Calculated properties

At the r²SCAN level, Mg4ZnIn3 (P4/mmm, #123) shows a Zn 3d partial density of states at the Fermi level per eV per Zn atom of 0.005, an In 5s partial density of states at the Fermi level per eV per In atom of 0.092 and an In 5p partial density of states at the Fermi level per eV per In atom of 0.40.
According to r²SCAN, Sc4As3Se (Cmmm, #65) has a Sc 3d partial density of states at the Fermi level per eV per Sc atom of 0.40, an As 4s partial density of states at the Fermi level per eV per As atom of 0.002, an As 4p partial density of states at the Fermi level per eV per As atom of 0.056 and a Se 4p partial density of states at the Fermi level per eV per Se atom of 0.046.
According to r²SCAN, CuAg2Au6 (C2/m, #12) has a Cu 3d partial density of states at the Fermi level per eV per Cu atom of 0.10, an Ag 4d partial density of states at the Fermi level per eV per Ag atom of 0.047 and an Au 5d partial density of states at the Fermi level per eV per Au atom of 0.074.
According to r²SCAN, Mg9Sn5 (R-3) has a Sn 5s partial density of states at the Fermi level per eV per Sn atom of 0.00 and a Sn 5p partial density of states at the Fermi level per eV per Sn atom of 0.010.
According to r²SCAN, Ti6Co7Ga16 (I4/mmm) has a Ti 3d partial density of states at the Fermi level per eV per Ti atom of 0.90, a Co 3d partial density of states at the Fermi level per eV per Co atom of 0.87, a Ga 4s partial density of states at the Fermi level per eV per Ga atom of 0.013 and a Ga 4p partial density of states at the Fermi level per eV per Ga atom of 0.14.
According to r²SCAN, Pt5Sb2 (C2/c, #15) has a Pt 5d partial density of states at the Fermi level per eV per Pt atom of 0.37, a Sb 5s partial density of states at the Fermi level per eV per Sb atom of 0.067 and a Sb 5p partial density of states at the Fermi level per eV per Sb atom of 0.38.
According to r2SCAN+rVV10, Ca2Sn3Bi3 (P-62m, #189) has a Ca 3d partial density of states at the Fermi level per eV per Ca atom of 0.20, a Sn 5s partial density of states at the Fermi level per eV per Sn atom of 0.11, a Sn 5p partial density of states at the Fermi level per eV per Sn atom of 0.13, a Bi 6s partial density of states at the Fermi level per eV per Bi atom of 0.011 and a Bi 6p partial density of states at the Fermi level per eV per Bi atom of 0.48.
According to r2SCAN+rVV10, Ag5Si2Te7 (Cc, #9) has an Ag 4d partial density of states at the Fermi level per eV per Ag atom of 0.22, a Si 3p partial density of states at the Fermi level per eV per Si atom of 0.050, a Te 5s partial density of states at the Fermi level per eV per Te atom of 0.005 and a Te 5p partial density of states at the Fermi level per eV per Te atom of 0.70.
At the r²SCAN level, BaFeSn3 (I4mm, #107) shows a Ba 5d partial density of states at the Fermi level per eV per Ba atom of 0.16, a Fe 3d partial density of states at the Fermi level per eV per Fe atom of 0.68, a Sn 5s partial density of states at the Fermi level per eV per Sn atom of 0.037 and a Sn 5p partial density of states at the Fermi level per eV per Sn atom of 0.19.
According to r²SCAN, La3Ag2 (I4/mmm, #139) has a La 5d partial density of states at the Fermi level per eV per La atom of 1.14, a La 4f partial density of states at the Fermi level per eV per La atom of 0.12 and an Ag 4d partial density of states at the Fermi level per eV per Ag atom of 0.071.
At the r²SCAN level, AgInGa4 (C2/m, #12) shows an Ag 4d partial density of states at the Fermi level per eV per Ag atom of 0.069, an In 5s partial density of states at the Fermi level per eV per In atom of 0.14, an In 5p partial density of states at the Fermi level per eV per In atom of 0.28, a Ga 4s partial density of states at the Fermi level per eV per Ga atom of 0.11 and a Ga 4p partial density of states at the Fermi level per eV per Ga atom of 0.29.
At the r²SCAN level, Ti2AgAu (P4mm, #99) shows a Ti 3d partial density of states at the Fermi level per eV per Ti atom of 0.65, an Ag 4d partial density of states at the Fermi level per eV per Ag atom of 0.028 and an Au 5d partial density of states at the Fermi level per eV per Au atom of 0.050.
According to r²SCAN, MoFe2Ni (P4/mmm, #123) has a Mo 4d partial density of states at the Fermi level per eV per Mo atom of 0.80, a Fe 3d partial density of states at the Fermi level per eV per Fe atom of 0.61 and a Ni 3d partial density of states at the Fermi level per eV per Ni atom of 0.25.
According to r2SCAN+rVV10, Eu6In2NH (Fm-3m, #225) has a Eu 5d partial density of states at the Fermi level per eV per Eu atom of 0.49, a Eu 4f partial density of states at the Fermi level per eV per Eu atom of 1.05, an In 5s partial density of states at the Fermi level per eV per In atom of 0.016, an In 5p partial density of states at the Fermi level per eV per In atom of 0.98, a N 2p partial density of states at the Fermi level per eV per N atom of 0.071 and a H 1s partial density of states at the Fermi level per eV per H atom of 0.004.
According to r2SCAN+rVV10, Ta3S2 (I4/mmm, #139) has a Ta 5d partial density of states at the Fermi level per eV per Ta atom of 0.48 and a S 3p partial density of states at the Fermi level per eV per S atom of 0.094.
According to r²SCAN, La6Cu2Zn (Immm) has a La 5d partial density of states at the Fermi level per eV per La atom of 1.27, a La 4f partial density of states at the Fermi level per eV per La atom of 0.13, a Cu 3d partial density of states at the Fermi level per eV per Cu atom of 0.099 and a Zn 3d partial density of states at the Fermi level per eV per Zn atom of 0.017.